First-principles data

4H-tin(IV) sulfide, antisite S on the Sn sublattice (SSn) by r2SCAN+rVV10 with HSE06 band edges (remark: further charges may be stable) => emission bandwidth at 300 K for electron capture by a center of charge +1 0.29 eV
MgB12C2 (Imma), B vacancy, site 8h at 0 0.09 0.68 by r2SCAN with HSE06 band edges => emission linewidth at 300 K for hole capture by the -1 charge state 0.35 eV
dibarium magnesium disilicate (Ba<sub>2</sub>MgSi<sub>2</sub>O<sub>7</sub>) (No. 15), Mg-site Li (LiMg) by r2SCAN with HSE06 band edges (remark: further charges may be stable) => emission bandwidth at 300 K for electron capture by a center of charge 0 0.80 eV
Zn<sub>2</sub>TeSe (No. 160), H interstitial (H<sub>i</sub>) by r2SCAN+rVV10 with HSE06 band edges => emission bandwidth at 300 K for electron capture by a center of charge 0 0.42 eV
Sr2Ta2O7 (Cmcm), O vacancy, site 8f at 0 0.21 0.01 by r2SCAN with HSE06 band edges (remark: further charges may be stable; The perfect crystal gains by a distortion that a defect or a carrier set off in another calculation, so it is probably unstable at 0 K, and these numbers are for the undistorted form) => emission linewidth at 300 K for hole capture by the +1 charge state 0.75 eV
Rb2NaAl6F21 (C2), Mg on Al's site, site 4c at 0.19 0.72 0.31 by r2SCAN with HSE06 band edges (remark: further charges may be stable; By its imaginary polar vibration the perfect crystal would distort at 0 K, and these numbers are for the undistorted form) => emission bandwidth at 300 K for electron capture by a center of charge 0 0.82 eV
Sr3P4 (Fdd2), N on P's site, site 16b at 0.09 0.17 0.99 by r2SCAN+rVV10 with HSE06 band edges => emission bandwidth at 300 K for electron capture by a center of charge +1 0.36 eV
Sr<sub>6</sub>CaHfB<sub>6</sub>O<sub>18</sub> (No. 148), Hf-site Al (AlHf) by r2SCAN with HSE06 band edges (remark: further charges may be stable) => emission bandwidth at 300 K for electron capture by a center of charge 0 0.83 eV
magnesium gallium oxide (MgGa<sub>2</sub>O<sub>4</sub>) (No. 91), antisite Mg on the Ga sublattice (MgGa), site 4b at 0.5 0.24 0 by r2SCAN with HSE06 band edges => emission bandwidth at 300 K for electron capture by a center of charge 0 0.68 eV
2H-molybdenum(IV) selenide, Mo-site vacancy (VMo) by hybrid DFT (HSE06) => emission bandwidth at 300 K for electron capture by a center of charge 0 0.19 eV
barium calcium tungsten oxide (Ba<sub>2</sub>CaWO<sub>6</sub>) (No. 87), O-site F (FO), site 8h at 0.24 0.3 0 by r2SCAN with HSE06 band edges (remark: further charges may be stable) => emission linewidth at 300 K for hole capture by the 0 charge state 0.67 eV
palmierite-type strontium orthophosphate, O-site Cl (ClO), site 6c at 0 0 0.33 by r2SCAN with HSE06 band edges => emission linewidth at 300 K for hole capture by the -1 charge state 1.00 eV
Ga<sub>2</sub>BaAs<sub>2</sub> (No. 14), Ga-site vacancy (VGa), site 4e at 0.44 0.01 0.76 by r2SCAN+rVV10 with HSE06 band edges => emission linewidth at 300 K for hole capture by the -3 charge state 0.30 eV
tetragonal barium tungsten oxide, O-site N (NO) by r2SCAN with HSE06 band edges => emission bandwidth at 300 K for electron capture by a center of charge 0 0.64 eV
Hf<sub>3</sub>O<sub>3</sub>N<sub>2</sub> (No. 63), Hf-site Al (AlHf), site 4c at 0 0.19 0.25 by r2SCAN with HSE06 band edges (remark: further charges may be stable) => emission bandwidth at 300 K for electron capture by a center of charge 0 0.60 eV
Sn3GeO8 (Immm), Ge vacancy by r2SCAN with HSE06 band edges (remark: further charges may be stable) => emission bandwidth at 300 K for electron capture by a center of charge +1 0.53 eV
SiSeS (P21/c), N on S's site by r2SCAN+rVV10 with HSE06 band edges => emission bandwidth at 300 K for electron capture by a center of charge 0 0.37 eV
Zn3BeS4 (I-42m), Ni on Zn's site, site 2a at 0 0 0 by r2SCAN with HSE06 band edges => emission linewidth at 300 K for hole capture by the -1 charge state 0.32 eV
BeZn<sub>2</sub>O<sub>3</sub> (No. 44), O-site N (NO), site 4d at 0 0.15 0.21 by r2SCAN with HSE06 band edges => emission linewidth at 300 K for hole capture by the -1 charge state 0.53 eV
Mg<sub>2</sub>GeSe<sub>4</sub> (No. 62), Mg-site vacancy (VMg), site 4c at 0.23 0.25 0.5 by r2SCAN with HSE06 band edges (remark: further charges may be stable) => emission bandwidth at 300 K for electron capture by a center of charge -1 0.35 eV
NbK<sub>3</sub>Se<sub>4</sub> (No. 62), Se-site N (NSe), site 4c at 0.19 0.25 0.76 by r2SCAN+rVV10 with HSE06 band edges (remark: further charges may be stable) => emission bandwidth at 300 K for electron capture by a center of charge 0 0.34 eV
GaMg<sub>2</sub>SbN<sub>4</sub> (No. 31), N-site vacancy (VN), site 2a at 0 0.34 0.13 by r2SCAN with HSE06 band edges (remark: further charges may be stable) => emission bandwidth at 300 K for electron capture by a center of charge +2 0.49 eV
double perovskite strontium zinc tungstate (No. 14), H interstitial (H<sub>i</sub>) by r2SCAN with HSE06 band edges (remark: The perfect crystal gains by a distortion that a defect or a carrier set off in another calculation, so it is probably unstable at 0 K, and these numbers are for the undistorted form) => emission linewidth at 300 K for hole capture by the 0 charge state 0.67 eV
orthorhombic silicon diphosphide (No. 55), P-site C (CP), site 4h at 0.04 0.88 0.5 by r2SCAN+rVV10 with HSE06 band edges => emission bandwidth at 300 K for electron capture by a center of charge 0 0.29 eV